## Ba$_{3}$Pb$_{5}$Si$_{4}$O$_{16}$ in Pm, no. 6
GGA-PBEsol results
cell volume (Z = 1): 442.2 Å³

## LaScAl$_{2}$O$_{6}$ in Imm2, no. 44
PET-OMat-S (machine-learned potential) results
cell volume (Z = 2): 210.6 Å³

## RbBrCl$_{2}$ in R$\bar{3}$m, no. 166
r²SCAN results
unit cell volume (hexagonal axes): 366.8 Å³
number of formula units Z: 3
volume per atom: 30.57 Å³

## CoSc$_{2}$O$_{4}$ in Pnma, no. 62
r2SCAN+U results
conventional cell volume (Z = 4): 315.6 Å³

## Ti$_{4}$Fe$_{7}$CuSn$_{2}$Ge$_{2}$ in Cmm2, no. 35
r²SCAN results
unit cell volume (Z = 2): 432.6 Å³
volume per atom: 13.52 Å³

## Na$_{2}$Lu$_{2}$S$_{3}$O in C2, no. 5
GGA-PBEsol results
remark: doubtful: the cell's symmetry or starting geometry may have kept it from a lower structure
unit cell volume (16 atoms): 302.2 Å³

## Co in Fm$\bar{3}$m, no. 225
GGA-PBE results
volume of the unit cell: 43.63 Å³
number of atoms in the cell: 4

## AgCuAl in P3m1, no. 156
GGA-PBEsol results
unit cell volume: 43.61 Å³
number of formula units Z: 1
volume per atom: 14.54 Å³

## ordered HgS$_{0.5}$Se$_{0.5}$ in P6$_{3}$mc, no. 186
GGA-PBE results
cell volume V (8 atoms): 231.3 Å³

## Ba$_{3}$Ho$_{4}$O$_{9}$ in R32, no. 155
r²SCAN results
unit-cell volume (hexagonal axes): 804.5 Å³
number of atoms in the cell: 48

## RbScTe$_{2}$ in P6$_{3}$/mmc, no. 194
PET-OMAD-S (machine-learned potential) results
unit cell volume (8 atoms): 262.1 Å³

## Ni3F10 in P-1
r2SCAN+U results
unit-cell volume: 150.3 Å³
number of atoms in the cell: 13
volume per atom: 11.56 Å³

## SiSTe in R$\bar{3}$m, no. 166
HSE06+D3(BJ) results
volume of the unit cell (hexagonal axes): 378.2 Å³
number of formula units Z: 6

## Ti$_{3}$MoCo$_{2}$ in P$\bar{3}$m1, no. 164
r²SCAN results
cell volume (Z = 1): 82.61 Å³
volume per atom: 13.77 Å³

## LaHO in P4/nmm, no. 129
r2SCAN+rVV10 results
unit cell volume: 369.1 Å³
number of atoms in the cell: 24

## NaCl
GGA-PBEsol results
unit cell volume (8 atoms): 175.2 Å³

## Fe2HfSe4 in C2/m
r2SCAN+U+rVV10 results
unit-cell volume: 334.5 Å³
number of atoms in the cell: 14
volume per atom: 23.89 Å³

## Ni2Zn2Ge in P-3m1
r²SCAN results
unit cell volume (5 atoms): 67.20 Å³

## Ti2MoRh in Fm-3m
PET-OMat-S (machine-learned potential) results
volume of the conventional unit cell: 243.3 Å³
number of atoms in the cell: 16

## BaAgI$_{2}$Br in C2, no. 5
GGA-PBEsol results
cell volume: 736.7 Å³
number of atoms in the cell: 20

## FeO in Fm$\bar{3}$m, no. 225
SevenNet-l3i5 (machine-learned potential) results
volume of the conventional unit cell: 81.85 Å³
number of atoms in the cell: 8

## Ba$_{2}$RhPtZn$_{6}$ in Fm$\bar{3}$m, no. 225
r²SCAN results
volume of the unit cell: 926.8 Å³
number of formula units Z: 4

## Cs$_{2}$ZrW$_{3}$O$_{12}$ in C2, no. 5
r2SCAN+rVV10 results
cell volume V: 571.0 Å³
number of atoms in the cell: 36

## InBi in P4/nmm
PET-OMAD-S (machine-learned potential) results
volume of the conventional unit cell (4 atoms): 116.1 Å³

## LuAlNb2O8 in Cm
MACE-MPA-0 (machine-learned potential) results
conventional cell volume: 331.7 Å³
number of atoms in the cell: 24

## K$_{2}$Mg$_{2}$PAs in P4mm, no. 99
PET-OMAD-S (machine-learned potential) results
unit-cell volume: 152.6 Å³
number of formula units Z: 1

## ZnGaPS in R3m
r²SCAN results
unit cell volume (hexagonal axes): 239.7 Å³
number of atoms in the cell: 12

## Sc$_{3}$O$_{4}$ in I4/mmm, no. 139
r²SCAN results
cell volume V (14 atoms): 163.2 Å³

## LaGa3O6 in C2/c
r²SCAN results
volume of the conventional unit cell (Z = 4): 484.4 Å³

## FeCo$_{2}$Pd in P2/m, no. 10
optB86b-vdW results
volume of the unit cell (4 atoms): 48.34 Å³

## Mo$_{6}$IrAu in Pm$\bar{3}$, no. 200
PET-OMAD-S (machine-learned potential) results
cell volume (Z = 1): 122.4 Å³

## TiCuGe in P4/nmm, no. 129
SevenNet-l3i5 (machine-learned potential) results
conventional cell volume (6 atoms): 89.26 Å³